When a single silicon impurity atom in SrRuO₃ [I4/mcm, #140] is calculated with r²SCAN (remark: it replaces Ru; with a chemical potential of -1.12 eV for the replaced atom), the heat of solution from its element is -5.50 eV.

We ran r²SCAN on a dilute Cu solute in Pd3Te2 [Cmcm] (remark: it replaces Pd; with a chemical potential of -0.27 eV for the replaced atom) and found that its heat of solution from its element is 0.33 eV.

We ran r²SCAN on a single silicon impurity atom in Sr₂Bi₂Ti₂OF₂ [I4/mmm, #139] (remark: it replaces Bi; with a chemical potential of -0.5 eV for the replaced atom) and found that its heat of solution from its element is 0.22 eV.

We ran r²SCAN on a dilute Zr solute in CrGe [P213] (remark: it replaces Cr; with a chemical potential of -0.02 eV for the replaced atom) and found that its heat of solution from its element is -0.83 eV.

When a single aluminum impurity atom in YCu₂ [Imma, #74] is calculated with r²SCAN (remark: it replaces Cu; with a chemical potential of -0.25 eV for the replaced atom), the heat of solution from its element is -0.67 eV.

We ran r²SCAN on a single arsenic impurity atom in β1-Cu₃Al (remark: it replaces Al; with a chemical potential of -0.61 eV for the replaced atom) and found that its heat of solution from its element is 0.65 eV.

When a dilute Al solute in MnGa4 [Im-3m] is calculated with r²SCAN (remark: it replaces Ga; with a chemical potential of -0.08 eV for the replaced atom), the heat of solution from its element is 0.04 eV.

When a single arsenic impurity atom in SrNiGe₃ [I4mm, #107] is calculated with r²SCAN (remark: it replaces Ge; with a chemical potential of -0.12 eV for the replaced atom), the heat of solution from its element is -0.49 eV.

We ran r²SCAN on dilute substitutional B on the Ge site (B_Ge) in SrCo₂Ge₂ [I4/mmm, #139] (remark: with a chemical potential of -0.37 eV for the replaced atom) and found that its heat of solution from its element is 0.46 eV.

We ran r²SCAN on a single aluminum impurity atom in α-La (remark: it replaces La) and found that its heat of solution from its element is -0.69 eV, its heat of solution at saturation is 0.35 eV and its change of volume is -33.9 Å³ per solute atom.